Simulation summary

C11H12ClF3N2O2RuS (P-1) was studied in r²SCAN + spin-orbit coupling, where its valence-band spin-splitting energy equals 0.00 meV, its valence-band linear Rashba/Dresselhaus spin-splitting coefficient equals 0.00 eV Å, its magnitude of the conduction-band spin splitting equals 0.00 meV and its spin-splitting strength α in the conduction band equals 0.00 eV Å.

CaFeOTe (P21/m) (on the lattice of CaFeOSe) was studied in DFT (r2SCAN), where its mean nearest-neighbour distance equals 2.248 Å and its Te-site bond length averaged over the 2 nearest neighbours equals 2.958 Å.

Ca2La3Sn3 intermetallic (P6_3/mcm) was studied in DFT (r2SCAN), where its size of the La NMR quadrupolar coupling C_Q equals 37.9 MHz, its highest pure quadrupole resonance frequency of lanthanum equals 7.62 MHz, its principal EFG component V_zz at the Sn site equals 9.12 ×10²¹ V/m² and its Sn-site field-gradient asymmetry parameter equals 0.59.

Within DFT (r2SCAN), CoInSn4 intermetallic (C2/c) is found to have a magnetization M of 0.13 Bohr magnetons per atom.

magnesium cobalt oxide (Mg6CoO8) (Fm-3m) was studied in hybrid DFT (HSE06), where its calculated minimum direct band gap equals 3.48 eV.

Nd2SiO5 (P21/c) was studied in DFT (r2SCAN), where its dimensionless Fröhlich coupling strength for electrons equals 3.27, its electron-polaron binding energy E_b equals 210 meV, its Fröhlich polaron coupling constant for holes equals 4.84, its h⁺ polaron binding energy equals 320 meV and its average energy of the polar longitudinal-optic modes equals 61 meV.

Within DFT (r2SCAN), copper nickel manganese sulfide (CuNiMnS4) (Imma) is found to have a local magnetic moment on Ni of -0.81 Bohr magnetons and a local magnetic moment on Mn of 2.86 Bohr magnetons.

Within MACE-MPA-0 (machine-learned potential), cobalt manganese boride (CoMn3B2) (Fmm2) (on the lattice of PdMn3B2) (remark: without LO-TO splitting) is found to have an ω_max(Γ) of 422 cm^-1.

KAg5S3 (P-62c) was studied in r²SCAN + spin-orbit coupling, where its valence-band spin-splitting energy equals 0.00 meV and its magnitude of the conduction-band spin splitting equals 0.00 meV.

manganese titanium vanadium sulfide (MnTiVS4) (Cm) was studied in PET-OMat-S (machine-learned potential), where its E_form equals -1.02 eV atom⁻¹.

molybdenum phosphide (MoP) (P-6m2) was studied in DFT (r2SCAN), where its unscreened free-electron (Drude) plasma energy equals 5.51 eV, its minimum principal-axis bare plasma energy ħω_p,min equals 5.20 eV, its position of the lowest plasmon resonance equals 1.22 eV, its onset of interband transitions equals 1.13 eV, its photon-energy span of the clear window above the plasmon equals 0.00 eV and its solar absorptivity of the opaque material equals 50 %.

Within r²SCAN+rVV10, rubidium sodium neptunium bromide (RbNa2NpBr6) (R3) is found to have an unsigned on-site spin magnetic moment (Np, w/ SOC) of 3.64 Bohr magnetons and a total spin moment M_spin with spin–orbit coupling (SOC) of 3.88 μB per formula unit.